{"formula": "SnSi7", "sg": "P3m1", "case": "+2.4% biaxial strain in the (0001) plane", "xc": "LDA", "volume [Å³/atom]": 22}